First-principles data

wurtzite InN in P63mc; SCAN; volume of the conventional unit cell (Z = 2): 62.10 Å³